Computed values

YNi2In2 intermetallic in P4/nmm, #129
functional: r2SCAN
yttrium 4d occupation number per atom: 2.0
centre of gravity of the occupied Y 4d states with respect to the Fermi energy: -2.20 eV
nickel 3d occupation number per atom: 8.9
centre of gravity of the occupied Ni 3d states with respect to the Fermi energy: -1.61 eV
indium 5s occupation number per atom: 1.2
centre of gravity of the occupied In 5s states with respect to the Fermi energy: -6.05 eV

calcium lanthanum ruthenium carbide (Ca2LaRuC4) in C2/m, #12
functional: r2SCAN
carbon 2p occupation number per atom: 3.3
centre of gravity of the occupied C 2p states with respect to the Fermi energy: -5.09 eV

gadolinium neptunium oxide (GdNpO4) in P4/mmm, #123
functional: r2SCAN+U
gadolinium 5d occupation number per atom: 1.1
occupied Gd 5d band centre relative to the VBM: -3.40 eV
gadolinium 4f occupation number per atom: 7.1
occupied Gd 4f band centre relative to the VBM: -2.62 eV
neptunium 6d occupation number per atom: 1.4
occupied Np 6d band centre relative to the VBM: -4.00 eV

Ti4Fe8GeSi3 in R-3m
functional: r2SCAN
titanium 3d occupation number per atom: 3.0
occupied Ti 3d band centre relative to the VBM: -2.62 eV
iron 3d occupation number per atom: 7.1
occupied Fe 3d band centre relative to the VBM: -1.85 eV
germanium 4s occupation number per atom: 1.3
occupied Ge 4s band centre relative to the VBM: -10.24 eV

lanthanum sulfide (La6S5) in C2/m, #12
functional: r2SCAN+rVV10
lanthanum 5d occupation number per atom: 2.1
lanthanum 4f occupation number per atom: 0.2
centre of gravity of the occupied La 4f states with respect to the Fermi energy: -2.49 eV
sulfur 3p occupation number per atom: 4.4
centre of gravity of the occupied S 3p states with respect to the Fermi energy: -4.63 eV

ErFO3Se in P2_1/c, #14
functional: r2SCAN
erbium 5d occupation number per atom: 1.1
occupied Er 5d band centre relative to the VBM: -3.65 eV
selenium 4p occupation number per atom: 2.1
occupied Se 4p band centre relative to the VBM: -4.71 eV
oxygen 2p occupation number per atom: 4.9
occupied O 2p band centre relative to the VBM: -2.61 eV

manganese nickel germanide (Mn3Ni7Ge2) in I4/mmm, #139
functional: r2SCAN
germanium 4p occupation number per atom: 3.3
centre of gravity of the occupied Ge 4p states with respect to the Fermi energy: -4.80 eV

Th(NO3)2(OH)2·2H2O in C2/c, #15
functional: r2SCAN+rVV10
thorium 6d occupation number per atom: 1.3
occupied Th 6d band centre relative to the VBM: -2.99 eV
thorium 5f occupation number per atom: 0.5
occupied Th 5f band centre relative to the VBM: -1.65 eV
nitrogen 2p occupation number per atom: 1.8
occupied N 2p band centre relative to the VBM: -7.52 eV

Fe2Pd5Pt4 intermetallic in P2/m, #10
functional: r2SCAN
iron 3d occupation number per atom: 6.4
centre of gravity of the occupied Fe 3d states with respect to the Fermi energy: -3.62 eV
palladium 4d occupation number per atom: 9.3
centre of gravity of the occupied Pd 4d states with respect to the Fermi energy: -2.58 eV
platinum 5d occupation number per atom: 9.0
centre of gravity of the occupied Pt 5d states with respect to the Fermi energy: -3.29 eV

Mg14ZrCu in P-6m2
functional: r2SCAN
zirconium 4d occupation number per atom: 4.1
centre of gravity of the occupied Zr 4d states with respect to the Fermi energy: -1.01 eV
copper 3d occupation number per atom: 9.9
centre of gravity of the occupied Cu 3d states with respect to the Fermi energy: -2.76 eV

barium silver chloride (BaAg6Cl12) in R-3, #148
functional: r2SCAN+rVV10
silver 4d occupation number per atom: 9.6
centre of gravity of the occupied Ag 4d states with respect to the Fermi energy: -3.07 eV
barium 5p occupation number per atom: 6.0
centre of gravity of the occupied Ba 5p states with respect to the Fermi energy: -12.33 eV
chlorine 3p occupation number per atom: 5.5
centre of gravity of the occupied Cl 3p states with respect to the Fermi energy: -2.90 eV

Pt12Cu3Ga intermetallic in P4/mmm, #123
functional: r2SCAN
gallium 4p occupation number per atom: 2.2
centre of gravity of the occupied Ga 4p states with respect to the Fermi energy: -5.10 eV

barium titanium ruthenium oxide (Ba10TiRu4O20) in Fmm2, #42
functional: r2SCAN
barium 5p occupation number per atom: 5.9
centre of gravity of the occupied Ba 5p states with respect to the Fermi energy: -12.18 eV
titanium 3d occupation number per atom: 2.0
centre of gravity of the occupied Ti 3d states with respect to the Fermi energy: -4.22 eV
ruthenium 4d occupation number per atom: 5.9
centre of gravity of the occupied Ru 4d states with respect to the Fermi energy: -3.81 eV

BaNbO6SrW in F-43m, #216
functional: r2SCAN+U
barium 5p occupation number per atom: 5.9
occupied Ba 5p band centre relative to the VBM: -13.07 eV
niobium 4d occupation number per atom: 2.7
occupied Nb 4d band centre relative to the VBM: -6.02 eV
tungsten 5d occupation number per atom: 3.9
occupied W 5d band centre relative to the VBM: -3.76 eV

Ca2CoIr intermetallic in R3m, #160
functional: r2SCAN+rVV10
cobalt 3d occupation number per atom: 7.8
centre of gravity of the occupied Co 3d states with respect to the Fermi energy: -2.61 eV
iridium 5d occupation number per atom: 8.4
centre of gravity of the occupied Ir 5d states with respect to the Fermi energy: -2.89 eV

C7H14ClN10O6Pr in P-1, #2
functional: r2SCAN+rVV10
praseodymium 5d occupation number per atom: 1.1
occupied Pr 5d band centre relative to the VBM: -3.78 eV
carbon 2p occupation number per atom: 2.3
occupied C 2p band centre relative to the VBM: -5.90 eV
oxygen 2p occupation number per atom: 4.7
occupied O 2p band centre relative to the VBM: -3.67 eV

Fe3Li4O16Sn2V3 in P1, #1
functional: r2SCAN+U
iron 3d occupation number per atom: 5.6
occupied Fe 3d band centre relative to the VBM: -6.92 eV
tin 5s occupation number per atom: 0.6
occupied Sn 5s band centre relative to the VBM: -7.75 eV
tin 5p occupation number per atom: 0.9
occupied Sn 5p band centre relative to the VBM: -5.37 eV

gadolinium uranium nitride (Gd2UN4) in Pbam, #55
functional: r2SCAN
uranium 5f occupation number per atom: 2.6
occupied U 5f band centre relative to the VBM: -1.52 eV
nitrogen 2p occupation number per atom: 3.8
occupied N 2p band centre relative to the VBM: -2.17 eV

gadolinium titanium germanide (GdTiGe) in I4/mmm, #139
functional: r2SCAN
gadolinium 5d occupation number per atom: 2.2
centre of gravity of the occupied Gd 5d states with respect to the Fermi energy: -1.82 eV
gadolinium 4f occupation number per atom: 7.0
centre of gravity of the occupied Gd 4f states with respect to the Fermi energy: -5.13 eV
titanium 3d occupation number per atom: 2.8
centre of gravity of the occupied Ti 3d states with respect to the Fermi energy: -1.44 eV

scandium indium phosphide (Sc3InP) in Pm-3m, #221
functional: r2SCAN
scandium 3d occupation number per atom: 1.9
centre of gravity of the occupied Sc 3d states with respect to the Fermi energy: -1.94 eV
indium 5s occupation number per atom: 1.4
centre of gravity of the occupied In 5s states with respect to the Fermi energy: -5.39 eV
indium 5p occupation number per atom: 2.8
centre of gravity of the occupied In 5p states with respect to the Fermi energy: -1.45 eV

Sc4RuSb in P21/m
functional: r2SCAN
antimony 5p occupation number per atom: 4.0
centre of gravity of the occupied Sb 5p states with respect to the Fermi energy: -3.54 eV

cesium copper nickel fluoride (CsCuNiF5) in Imma, #74
functional: r2SCAN+U
cesium 5p occupation number per atom: 6.0
occupied Cs 5p band centre relative to the VBM: -5.51 eV
copper 3d occupation number per atom: 9.1
occupied Cu 3d band centre relative to the VBM: -3.49 eV
nickel 3d occupation number per atom: 8.1
occupied Ni 3d band centre relative to the VBM: -1.66 eV

magnesium gallium aluminum telluride (MgGaAlTe4) in I-4, #82
functional: r2SCAN+rVV10
tellurium 5p occupation number per atom: 4.5
occupied Te 5p band centre relative to the VBM: -1.93 eV

Zr2RuB6 in Pbam
functional: r2SCAN
zirconium 4d occupation number per atom: 2.9
centre of gravity of the occupied Zr 4d states with respect to the Fermi energy: -4.08 eV
ruthenium 4d occupation number per atom: 7.1
centre of gravity of the occupied Ru 4d states with respect to the Fermi energy: -3.87 eV
boron 2p occupation number per atom: 2.5
centre of gravity of the occupied B 2p states with respect to the Fermi energy: -5.39 eV

ordered K1.5Li0.5CdH4 in P-3m1, #164
functional: r2SCAN
potassium 3p occupation number per atom: 6.0
occupied K 3p band centre relative to the VBM: -12.74 eV
cadmium 4d occupation number per atom: 10
occupied Cd 4d band centre relative to the VBM: -6.95 eV
hydrogen 1s occupation number per atom: 1.6
occupied H 1s band centre relative to the VBM: -1.35 eV

ScZn4Ga2 intermetallic in Cmmm, #65
functional: r2SCAN
gallium 4p occupation number per atom: 3.1
centre of gravity of the occupied Ga 4p states with respect to the Fermi energy: -3.58 eV

Ag2MgAlS4 in I-4
functional: r2SCAN
silver 4d occupation number per atom: 9.7
centre of gravity of the occupied Ag 4d states with respect to the Fermi energy: -3.10 eV
aluminum 3p occupation number per atom: 1.6
sulfur 3p occupation number per atom: 5.0
centre of gravity of the occupied S 3p states with respect to the Fermi energy: -2.55 eV

Sr3LaAg4 intermetallic in P4/mmm, #123
functional: r2SCAN
lanthanum 5d occupation number per atom: 2.5
centre of gravity of the occupied La 5d states with respect to the Fermi energy: -1.75 eV
lanthanum 4f occupation number per atom: 0.1
centre of gravity of the occupied La 4f states with respect to the Fermi energy: -1.73 eV
silver 4d occupation number per atom: 9.9
centre of gravity of the occupied Ag 4d states with respect to the Fermi energy: -4.98 eV

YRh4Ga2 intermetallic in Pnma, #62
functional: r2SCAN
gallium 4p occupation number per atom: 2.1
centre of gravity of the occupied Ga 4p states with respect to the Fermi energy: -3.38 eV

NiSnF4 in P-1
functional: r2SCAN+U
nickel 3d occupation number per atom: 8.1
occupied Ni 3d band centre relative to the VBM: -2.88 eV
tin 5s occupation number per atom: 1.7
occupied Sn 5s band centre relative to the VBM: -3.50 eV
tin 5p occupation number per atom: 0.8
occupied Sn 5p band centre relative to the VBM: -4.05 eV

niobium vanadium silicide (NbV2Si6) in C222, #21
functional: r2SCAN
niobium 4d occupation number per atom: 4.7
centre of gravity of the occupied Nb 4d states with respect to the Fermi energy: -3.08 eV
vanadium 3d occupation number per atom: 4.2
centre of gravity of the occupied V 3d states with respect to the Fermi energy: -2.04 eV
silicon 3p occupation number per atom: 2.7
centre of gravity of the occupied Si 3p states with respect to the Fermi energy: -4.58 eV

LuNi5 intermetallic in P6/mmm, #191
functional: r2SCAN
lutetium 5d occupation number per atom: 2.3
centre of gravity of the occupied Lu 5d states with respect to the Fermi energy: -2.97 eV
lutetium 4f occupation number per atom: 14
centre of gravity of the occupied Lu 4f states with respect to the Fermi energy: -4.51 eV
nickel 3d occupation number per atom: 8.8
centre of gravity of the occupied Ni 3d states with respect to the Fermi energy: -2.03 eV